Calculations on Na2SrBr4 (Imma) with r2SCAN+rVV10 yield a mean Bader effective charge QB of Na of 0.88 e, a mean Bader effective charge QB of Sr of 1.59 e and a mean Bader effective charge QB of Br of -0.83 e.
With r2SCAN+rVV10, we obtain for cubic La3Au3Sb4 (I-43d) (600 K) a lattice thermal conductivity κL of 0.86 W m⁻¹ K⁻¹, a κ_lat without phonon-isotope scattering of 0.91 W m⁻¹ K⁻¹, a lattice thermal conductivity at a grain size of 100 nm of 0.67 W m⁻¹ K⁻¹, a thermal diffusivity due to phonons of 0.55 mm²/s, a CV per unit volume of 1.57 MJ/(m³ K) and a heat-capacity-weighted phonon–phonon linewidth in per cent of frequency of 3.2.
Calculations on the point defect Zr_Y in hexagonal Y3CuGeS7 (P63) with r2SCAN with HSE06 band edges yield a transition level ε(+1/0) measured from the VBM of 2.07 eV, a transition level ε(+1/0) measured down from the CBM of 0.79 eV, a transition level ε(0/−3) measured from the VBM of 2.45 eV and a transition level ε(0/−3) measured down from the CBM of 0.41 eV.
Calculations on Zr2Pt2Ge (P4/mbm) with DFT-r2SCAN yield an unscreened Drude plasma frequency ħω_p of 4.52 eV, a lowest bare plasma energy over all polarisations of 3.29 eV, a lowest plasmon energy of 15.79 eV, a solar energy absorption of an opaque layer of 39 %, a daylight transmission at 10 nm thickness of 17 % and an energy width ΔE of the hyperbolic window of 0.00 eV.
With RPA@r2SCAN, we obtain for hexagonal V2CoNiSi2 (P-6m2) (1:1 superlattice) a heat of formation of -0.43 eV atom⁻¹.
With DFT-r2SCAN, we obtain for trigonal SrCaMg2Sn2 (P-3m1) an interband part of Im ε(ω) at a photon energy of 3 eV of 15 and an interband part of Im ε(ω) at a photon energy of 5 eV of 4.8.
Calculations on the distorted infinite-layer CaFeO2 (101) surface with r2SCAN+U (remark: with the H2O split) yield a H2O adsorption energy (ΔE_ads) at a cationic metal or metalloid center of -1.43 eV and a H2O adsorption energy minus NH3 adsorption energy on a metal/metalloid cation of -0.52 eV.
With MACE-MPA-0 (machine-learned potential), we obtain for Sr2Mg2HfScPt4 (C222) a heat of formation of -0.88 eV atom⁻¹.
With r2SCAN+rVV10, we obtain for ScPt (110) deposited on Ca3PN (110) a shortest film–substrate distance of 2.04 Å and a dipole potential step across the interface of 2.43 eV.
With DFT-r2SCAN, we obtain for triclinic TiTaSbO6 (P-1) a 24 component of the elastic stiffness tensor in Voigt notation of 32.7 GPa, a 25 component of the elastic stiffness tensor in Voigt notation of 1.4 GPa, a 26 component of the elastic stiffness tensor in Voigt notation of -4.8 GPa, a 34 component of the elastic stiffness tensor in Voigt notation of 33.0 GPa, a 35 component of the elastic stiffness tensor in Voigt notation of -1.0 GPa and a 36 component of the elastic stiffness tensor in Voigt notation of -4.5 GPa.
Calculations on RbNaAu2SeS (Amm2) with PBE0 yield a volume of 30.4 Å^3/atom.
Calculations on FeNiPdPt (I-4m2) with DFT-r2SCAN yield a heat of formation of -0.20 eV atom⁻¹.
With DFT-HSE06, we obtain for hexagonal RbCr3F9 (P6/mmm) a calculated band gap in one spin channel of 8.83 eV.
With r2SCAN+rVV10, we obtain for monoclinic Rb3NaPu2Se6 (C2/m) a VB1–VB2 splitting in the spin channel of the VBM of 0.08 eV.
Calculations on orthorhombic Co2B (Fddd) with DFT-r2SCAN yield a volume magnetization μ0M of 1.24 T and a spin polarization at the Fermi level of -59 %. In the lab, Co2B (Al2Cu type, I4/mcm) shows a saturation moment per atom of 0.507 μB (bulk magnetic measurements).
Calculations on triclinic Y4PdO7 (P-1) with r2SCAN shifted to the HSE06 gap yield a photon energy hν at the 1 per micron onset of direct absorption of 3.25 eV, a calculated absorption edge offset above Eg of 0.27 eV, a photon energy hν at the 10 per micron onset of direct absorption of 3.63 eV, an absorption coefficient at 589 nm from direct transitions of 0.00 per μm and an ideal PCE at 0.5 μm absorber thickness (direct transitions only) of 2.5 %.
With r2SCAN+rVV10, we obtain for Ti2Ta2Ru2Co3Ni3 (Cm) a calculated band-gap energy of 0.00 eV.
Calculations on tetragonal HfCrPd6 (P4/mmm) with PBEsol+SOC yield a density of states N(E) averaged over approximately EF ± 0.2 eV of 0.871 states/eV per atom, a maximum site-projected spin moment of 2.957 μ_B and a magnitude of the largest atomic orbital magnetic moment of 0.029 μ_B.
Calculations on Ba2Mg6AgAl (R-3m) with DFT-r2SCAN yield a magnitude of CQ(Mg) of 8.95 MHz, a highest-frequency Mg NQR line of 2.68 MHz, a principal component of the electric field gradient at the silver site of -3.11 ×10²¹ V/m², an EFG asymmetry parameter η at the Ag site of 0.00, a principal component of the electric field gradient at the aluminum site of -0.25 ×10²¹ V/m² and an EFG asymmetry parameter η at the Al site of 0.00.
Calculations on monoclinic Rb2YCu3F12 (C2) with DFT-r2SCAN yield a mh at 27° to the (001) plane normal of 3.8 mₑ and a hole effective mass along b of 13 mₑ.
With PET-MAD-S 1.6 (machine-learned potential), we obtain for tetragonal Li2AlBSe4 (I-4) a heat of formation of -0.95 eV atom⁻¹.
With r2SCAN with HSE06 band edges, we obtain for Ni on Ta's site in Ta2Ni3S8 (Pbam) a PL FWHM (300 K, electron capture, initial charge +1) of 0.34 eV.
With DFT-PBEsol, we obtain for the orthorhombic BaCoO3 (100) surface (Cmcm) (11.4 Å thin film) a density of states N(E) averaged over approximately EF ± 0.2 eV of 0.607 states/eV per atom, a spin polarization near EF of -55.40 % and a maximum site-projected spin moment of 1.419 μ_B.
Calculations on N 1s in cubic Ti7NbN8 (Fm-3m) (reference: TiN, in space group 225) with DFT-r2SCAN yield a binding energy EB (EF = 0) of 397.30 eV, a binding energy shift ΔEB of 0.13 eV, an initial-state contribution to the core-level shift of 0.10 eV and a final-state part of the XPS binding energy shift of 0.02 eV.
Calculations on TiZn2Ge (P4/mmm) with DFT-r2SCAN yield a heat of formation of -0.31 eV atom⁻¹.
Calculations on monoclinic CaY2ZrAs4 (P2/m) with DFT-r2SCAN yield a 46 component of the elastic stiffness tensor in Voigt notation of 18.0 GPa.
Calculations on rhombohedral NaZn4P3 (R-3m) with DFT-r2SCAN yield an average Bader volume of Na of 9.3 Å³, an average Bader volume of Zn of 14.5 Å³ and an average Bader volume of P of 26.8 Å³.
With r2SCAN+rVV10, we obtain for Mo5Ir3Ni2 (Cm) (at 10 GPa) a calculated band-gap energy of 0.00 eV.
With r2SCAN+D3(BJ), we obtain for tetragonal Ag2AlBSe4 (I-4) (remark: doubtful: it includes the strain energy of another functional's geometry) an alloy formation enthalpy from the I-42d parent compounds AgAlSe2 and AgBSe2 of 9.681 meV/atom.
Calculations on tetragonal Ba5Ge2As (I4/mcm) with DFT-r2SCAN yield a 11 component of the elastic stiffness tensor in Voigt notation of 59.3 GPa, a 12 component of the elastic stiffness tensor in Voigt notation of 15.8 GPa, a 13 component of the elastic stiffness tensor in Voigt notation of 18.3 GPa, a 33 component of the elastic stiffness tensor in Voigt notation of 37.2 GPa, a 44 component of the elastic stiffness tensor in Voigt notation of 15.5 GPa and a 66 component of the elastic stiffness tensor in Voigt notation of 19.8 GPa.
With r2SCAN+U, we obtain for orthorhombic BaCrF5 (P212121) a volume of 14.0 Å^3/atom.
Calculations on tetragonal Ni2PtCu5 (I4/mmm) with DFT-r2SCAN yield a calculated SOC-corrected band gap of 0.00 eV.